Calculated properties

Compound	Space group	Theory	Remark	Result
Ba2SrWO6	R-3	DFT-HSE06	-	net moment per formula unit 0.00 μB
BaMgTi2O6	R3	DFT-r2SCAN	-	total magnetic moment per formula unit 0.00 μB
CsGaTiO4	Pna21	DFT-r2SCAN	-	total spin moment 0.00 μB per formula unit
CsCl-type TbZn	-	DFT-PBE	4f moments left out	magnetic moment 0.00 μB/formula unit
V3Fe2Ir	Pmma	DFT-PBE	-	magnetic moment 0.00 μB per formula unit
Mg2V2IBr7	Cm	BEEF-vdW	not the ground state	net magnetic moment 6.0 μB per formula unit
CrFe2Ni9	P4/mmm	DFT-PBEsol	-	net moment per formula unit 11.60 μB
CoAg2CuIn2	P3m1	DFT-PBEsol	another spin order may be lower	total spin moment per formula unit 0.77 μB
Mg2Fe2Se5	C2	r2SCAN+rVV10	-	net magnetic moment 0.00 μB per formula unit
CeAgO	P4/nmm	PBEsol+U	another spin order may be lower	total spin moment per formula unit 0.92 μB
CoCuAg2	Fm-3m	PW91	another spin order may be lower	net magnetic moment 1.55 μB per formula unit
FeSb2	Pa-3	DFT-PBEsol	another spin order may be lower	magnetic moment 1.43 μB/formula unit
Pd2Ni12CuAg	Cmmm	DFT-PBEsol	doubtful: two programs disagree under PBEsol; another spin order may be lower	net magnetic moment per f.u. 7.68 Bohr magnetons
Sn3SiO5	Cc	DFT-r2SCAN	-	total magnetic moment per formula unit 0.00 μB
Cs2CrV2O8	Pba2	PBE+U	another spin order may be lower	magnetic moment per formula unit 2.00 μB
CoNiPt2	I4/mmm	DFT-PBE	-	total magnetic moment per formula unit 3.34 μB
Fr3NaCd2F9	P-3m1	DFT-r2SCAN	-	magnetic moment 1.00 μB per formula unit
LaIr3	R-3m	revPBE+D3	-	net moment 0.00 μB/formula unit
CrNi2Pd	P4/mmm	DFT-r2SCAN	-	total magnetic moment 0.83 μB per formula unit
ThGeO4	P21/c	DFT-HSE06	-	total spin moment per formula unit 0.00 μB
Y3MgAl	Cmcm	DFT-r2SCAN	-	net moment per formula unit 0.00 μB
Mg2Ga2O3	Cm	DFT-r2SCAN	-	magnetic moment 0.00 μB/formula unit
KPt4Si4	I4/m	DFT-r2SCAN	-	net moment per formula unit 0.00 μB
L21 MnCo2Sb	-	DFT (LDA)	-	net magnetic moment 5.95 μB/formula unit
Co6GaGe	Fm-3m	DFT-r2SCAN	-	total spin moment 9.55 μB per formula unit
ZrO(CO3)	Pbcm	r2SCAN+rVV10	-	total magnetic moment 0.00 μB/formula unit
LiMoN2	R3m	DFT-r2SCAN	the magnetic order is undecided	total magnetic moment per formula unit 0.31 μB
Y6In2C	Fm-3m	DFT-r2SCAN	-	magnetic moment 0.98 μB/formula unit
CuSbSe2	P3m1	r2SCAN+rVV10	-	net moment per formula unit 0.00 μB
PtSe2	R-3m	r2SCAN+rVV10	-	net magnetic moment per f.u. 0.00 Bohr magnetons
brucite (Mg(OH)2)	-	DFT-r2SCAN	-	magnetic moment 0.00 μB/formula unit
PrSCl	P4/nmm	DFT-PBEsol	another spin order may be lower	net moment 2.00 μB/formula unit